DFT results

* BaSrFe4P2As2 in Amm2: TPSS (remark: doubtful: it includes the strain energy of another functional's geometry) energy of mixing from SrFe2PAs and BaFe2PAs in the I4mm structure 9.155 meV/atom
* Mo2Re2S5Se3 in Pm: HSE06+D3(BJ) density of states within about 0.4 eV of the Fermi level 0.294 states/eV per atom
* Sr2Pt3GaGe4 in P-4m2: DFT (r2SCAN) electrons per atom (filled shells, Ge 4s) 1.5, band centre from the Fermi level (filled shells, Ge 4s) -8.91 eV, electrons per atom (filled shells, Ge 4p) 3.0, band centre from the Fermi level (filled shells, Ge 4p) -3.53 eV
* NbTe3 in Cmcm: r²SCAN+rVV10 exfoliation energy 29.2 meV/Å², exfoliation energy 116 meV/atom, layer states at Fermi level 0.44 per eV per atom, layer work function 4.96 eV, layer thickness between outermost nuclei 4.46 Å